At the BEEF-vdW level, neutral antisite Ir on the Pd sublattice (4-fold site) in tetragonal Ca$_2$IrPd$_3$Ga$_4$ (space group No. 115) (30-atom cell, from the pure elements) (remark: doubtful: it includes the strain energy of another functional's geometry) shows a formation energy E$_f$ of 0.3 eV.
At the PET-OMat-S (machine-learned potential) level, a neutral missing Al atom (site 1 of 2) in tetragonal HgAl$_2$S$_4$ (space group No. 82) (35-atom cell, from the pure elements) shows a formation energy E$_f$ of 6.1 eV.
At the DFT-r2SCAN level, a neutral Ga vacancy (site 2 of 2) in InGa3N2As2 (space group Cmm2) (32-atom cell, from the pure elements) shows a formation energy E$_f$ of 1.0 eV.
At the DFT-PBEsol level, a neutral Au interstitial in Sr2AuBi (space group P4/mmm) (32-atom cell, from the pure elements) shows a formation energy E$_f$ of -0.2 eV.
According to r2SCAN+rVV10, a neutral missing Al atom in rhombohedral CdAlAsSe (space group No. 160) (Al-rich) (remark: ends as Se on Al's site beside a vacancy of Se) has a formation energy E$_f$ of 4.4 eV.
According to MACE-MPA-0 (machine-learned potential), neutral antisite Cu on the Mg sublattice in trigonal Mg$_3$Y$_3$AuAgCu (space group No. 143) (27-atom cell, from the pure elements) has a formation energy E$_f$ of 0.3 eV.
At the DFT-PBEsol level, a neutral missing Fe atom (site 3 of 3) in rhombohedral V$_3$Fe$_3$Al$_2$ (space group No. 160) (32-atom cell, from the pure elements) shows a formation energy E$_f$ of 3.0 eV.
According to DFT-HSE06, a neutral missing N atom (site 2 of 3) in trigonal B$_6$N$_3$P$_2$As (space group No. 156) (48-atom cell, from the pure elements) (remark: doubtful: it includes the strain energy of another functional's geometry) has a formation energy E$_f$ of 2.9 eV.
At the DFT-r2SCAN level, a neutral missing Rh atom in hexagonal TbRhSn (space group No. 189) (site 2d at 1/3 2/3 0.5, Rh-rich) shows a formation energy E$_f$ of 1.7 eV.
According to TPSS, a neutral missing Si atom (site 2 of 3) in tetragonal Ge$_2$Si$_3$ (space group No. 119) (30-atom cell, Ge-rich) (remark: doubtful: it includes the strain energy of another functional's geometry) has a formation energy E$_f$ of 3.4 eV.
According to vdW-DF-cx, a neutral Au interstitial in triclinic La$_3$Au$_3$Zn$_8$ (space group No. 2) (28-atom cell, from the pure elements) (remark: doubtful: it includes the strain energy of another functional's geometry) has a formation energy E$_f$ of 0.8 eV.
According to SevenNet-0+D3(BJ) (machine-learned potential), neutral antisite Cu on the P sublattice in orthorhombic K$_2$CuP (space group No. 63) (32-atom cell, from the pure elements) has a formation energy E$_f$ of 2.9 eV.
According to MS1, neutral antisite Al on the Mn sublattice in tetragonal MnGa$_4$Al (space group No. 140) (24-atom cell, from the pure elements) (remark: doubtful: it includes the strain energy of another functional's geometry) has a formation energy E$_f$ of 0.7 eV.
According to PET-OMat-S (machine-learned potential), neutral antisite Ru on the Si sublattice in orthorhombic RuCo$_3$Si$_8$ (space group No. 69) (24-atom cell, from the pure elements) has a formation energy E$_f$ of 0.8 eV.
According to DFT-r2SCAN, a neutral missing Mo atom in kappa-phase Zr$_9$Mo$_4$O$_3$ (site 2a at 0 0 0, Mo-rich) has a formation energy E$_f$ of 2.9 eV.
At the DFT-PBEsol level, a neutral missing Y atom in tetragonal Y$_2$AgCu$_4$Ga$_3$ (space group No. 115) (30-atom cell, from the pure elements) shows a formation energy E$_f$ of 4.1 eV.
At the r2SCAN+D3(BJ)-ATM level, neutral interstitial H in cubic CaCu$_7$O$_{12}$ (space group No. 204) (40-atom cell, from the pure elements) shows a formation energy E$_f$ of -1.0 eV.
At the r2SCAN+rVV10 level, a neutral missing Cu atom in triclinic Cu$_5$In$_{17}$Se$_{28}$ (space group No. 1) (Cu-rich) shows a formation energy E$_f$ of -0.2 eV.
At the MACE-MPA-0 (machine-learned potential) level, neutral antisite Ta on the Ni sublattice in cubic TaRhNi$_4$ (space group No. 216) (24-atom cell, from the pure elements) shows a formation energy E$_f$ of 0.2 eV.
According to DFT-HSE06, a neutral missing O atom in monoclinic HgMoO$_4$ (space group No. 15) (O-rich) has a formation energy E$_f$ of 2.7 eV.
According to r2SCAN+SOC, neutral antisite Pt on the Ca sublattice in monoclinic CaPt$_3$P (space group No. 6) (30-atom cell, from the pure elements) (remark: doubtful: it includes the strain energy of another functional's geometry) has a formation energy E$_f$ of 3.6 eV.
At the DFT-r2SCAN level, a neutral Si vacancy in YIr2Si2 (space group I4/mmm) (Si-rich) shows a formation energy E$_f$ of 3.3 eV.
At the MEAM (force field) level, a neutral Rh interstitial in Rh (27-atom cell, from the pure elements) shows a formation energy E$_f$ of 12.8 eV.
According to DFT-r2SCAN, a neutral missing Ni atom in cubic NiO (Ni-rich) has a formation energy E$_f$ of 2.5 eV.